orthorhombic RuGa2 (001) covered by cubic GaAs (111)A, lattice match 2 was studied in r2SCAN+rVV10, where its work of interfacial separation equals 1.70 J m-2, its shortest interatomic distance across the interface equals 2.35 angstrom and its interface dipole barrier equals 0.725 eV.
Sr2YAlS5 [Cmc21] (at 300 K) was studied in r2SCAN meta-GGA, where its intragranular κ_lat along the a axis (grain size 100 nm) equals 3.3 W/(m·K), its b-axis κ_ph within one 100 nm crystallite equals 0.85 W/(m·K) and its lattice thermal conductivity along the c axis within a single 100 nm grain equals 1.1 W/(m·K).
Within r2SCAN meta-GGA, Zr6Cu7Zn16 [Fm-3m] is found to have an atomic volume of 14.9 Å³ per atom.
the PtZr/amorphous HfO2 interface was studied in r2SCAN with HSE06 band edges (remark: a learned potential made the glass; doubtful), where its E_F − E_v at the interface equals 4.21 eV.
Al3As2Sb [Pmn2_1] was studied in DFT (PBEsol) (remark: without LO-TO splitting), where its ω_max(Γ) equals 367 1/cm.
AgCd2AlSe4 [I-42m] was studied in r2SCAN+rVV10, where its crystal density equals 5.33 g/cm³, its formation energy with respect to competing phases equals -1 meV atom⁻¹ and its cohesive energy of the solid equals 3.26 eV/atom.
Within r2SCAN+rVV10 with HSE06 band edges, P21/c Bi2O3(010) on P2/c YTaO4(001) is found to have a barrier height for holes going from Bi2O3 to YTaO4 of 1.35 eV.
BaAu2Ga [Pnma] was studied in r2SCAN meta-GGA, where its reflectivity at 450 nm equals 47 %, its reflectivity at 550 nm equals 54 %, its reflectivity at 633 nm equals 53 % and its reflectivity at 650 nm equals 53 %.